HSE12 run on ZnZr3O (Pm-3m) finished: cell volume (Z = 1) = 85.51 Å³
HSE06 run on bismuth silicon oxide (I23) finished: conventional cell volume = 1049 Å³, number of formula units Z = 2